Ni2SiO5 (Cmc2_1) was studied in r2SCAN (remark: another spin order may be lower), where its total spin moment equals 2.0 μB/formula unit. Cu2TiO3 (P6_3/mmc) was studied in HSE06, where its net moment per formula unit equals 0.00 μB. Within r2SCAN, Lu2S3 (Ia-3) is found to have a total magnetic moment of 0.00 μB per formula unit. Within r2SCAN, La7Se10 (I-4) is found to have a magnetic moment per formula unit of 0.00 μB.